Computed values

Pt₇Sb (Fm-3m, no. 225); r²SCAN; hull distance: 34 meV per atom; crystal binding energy relative to isolated atoms: 5.39 eV per atom; N(EF): 1.17 per eV per atom; γ_bare: 22.00 mJ/(mol K²); calculated density: 19.4 g cm⁻³; energy of formation including the spin-orbit interaction: -0.076 eV per atom
Y₂Ni₂Al (Immm, no. 71); r²SCAN; hull distance: 0.0 meV per atom; crystal binding energy relative to isolated atoms: 4.75 eV per atom; N(EF): 0.58 per eV per atom; γ_bare: 6.85 mJ/(mol K²); calculated density: 5.73 g cm⁻³
LiSrGa (I4/mmm, no. 139); r²SCAN; hull distance: 0.0 meV per atom; crystal binding energy relative to isolated atoms: 2.43 eV per atom; N(EF): 0.32 per eV per atom; γ_bare: 2.28 mJ/(mol K²); calculated density: 3.46 g cm⁻³
Ta₄Nb₄Pd (I4/mmm, no. 139); r²SCAN; hull distance: 0.0 meV per atom; crystal binding energy relative to isolated atoms: 6.96 eV per atom; N(EF): 0.75 per eV per atom; γ_bare: 15.93 mJ/(mol K²); calculated density: 12.59 g cm⁻³; energy of formation including the spin-orbit interaction: -0.111 eV per atom